Simulation summary

formula	symmetry	system	theory	remark	result	lab value
La3ZnIn2	P4/mmm	-	r²SCAN	-	electrons per atom (filled shells, In 5s) 1.2; band centre from the Fermi level (filled shells, In 5s) -5.24 eV; electrons per atom (filled shells, In 5p) 2.0; band centre from the Fermi level (filled shells, In 5p) -1.34 eV	-
(10-10)-oriented hexagonal CrNb3S6 surface	P6322, hexagonal	terminated by half a layer of Nb2S4 over CrNb2S4	r²SCAN	-	work function 4.42 eV	-
orthorhombic Ba2Pt2Zn	Immm, orthorhombic	-	r²SCAN	-	colour CIELAB (L*) 71; colour CIELAB (a*) -2; colour CIELAB (b*) 1; colour CIELAB (C*) 2	-
Fm-3m K2Te(111) on Pn-3m Cu2O(111)	-	-	r²SCAN+rVV10	-	work of separation 1.16 J/m²; shortest distance across 2.45 Å; interface dipole -2.21 eV	-
Sc4CS3	I4/mmm	-	r²SCAN	-	energy of formation -1.79 eV per atom	-
alpha-CsCl	Pm-3m	on the r2SCAN+rVV10 structure	an optimally tuned hybrid with spin-orbit coupling	-	calculated least direct gap 8.58 eV	band gap 8.3 eV (CsCl type, mostly low-temperature values)
hexagonal FrCoCl3	P63/mmc, hexagonal	-	r²SCAN+U+rVV10	-	field gradient Vzz (Cl) -8.13 ×10²¹ V/m²; field gradient's asymmetry (Cl) 0.40; quadrupole coupling size (Cl) 16.1 MHz; highest NQR line (Cl) 8.24 MHz	-
tetragonal BaAu2BiSb	P4/nmm, tetragonal	-	r²SCAN+rVV10	-	states at Fermi level with spin-orbit coupling 0.41 per eV per atom	-
tetragonal GaAl3N4	I-42m, tetragonal	-	PET-OMAD-S (machine-learned potential)	without LO-TO splitting	top optical phonon 703 cm⁻¹	-
triclinic C12H22N4	P-1, triclinic	-	r²SCAN+rVV10	-	mean Bader basin volume (C) 7.7 Å³; mean Bader basin volume (H) 6.2 Å³; mean Bader basin volume (N) 13.8 Å³	-
tetragonal K2HfI2Br4	I4/mmm, tetragonal	-	r²SCAN+rVV10	-	mean electron mass 1.30 electron masses	-
HgVBr2	P2/c	-	r²SCAN+U+rVV10	-	energy above hull 68 meV/atom; density 6.11 g/cm³; formation energy with spin-orbit coupling -0.815 eV/atom	-
(100)-oriented monoclinic Ba2MgAl2As4 surface	C2/m, monoclinic	terminated by As over Al, from the bulk band edges	HSE06	-	surface electron affinity 3.55 eV	-
tetragonal CrRhPd6	P4/mmm, tetragonal	-2% biaxial strain in the (110) plane	r²SCAN+rVV10	doubtful	density of states within about 0.4 eV of the Fermi level 1.324 states/eV per atom; largest spin moment on one atom 3.374 μB	-
(100)-oriented orthorhombic Cu2SiTe2Se surface	Cmc21, orthorhombic	-	r²SCAN	-	surface energy 0.20 J/m²	-
tetragonal LiBa4AuC2O10	I-42m, tetragonal	-	r²SCAN	-	lowest optical phonon at the zone centre (negative if imaginary) 55.43 cm⁻¹; mean electronic relative permittivity 3.519; long-wavelength refractive index (mean over directions) 1.876; birefringence (extraordinary less ordinary index) -0.049	-